Calculated properties

LiSrMoF6 [P312, trigonal] by r2SCAN+U shifted to the HSE06 gap => onset of direct absorption at 1 per μm 7.57 eV, theoretical onset above band gap 3.01 eV, onset of direct absorption at 10 per μm 8.47 eV, direct absorption at 589 nm 0.00 per μm, efficiency of an ideal solar cell 0.5 μm thick by direct absorption 0.0 %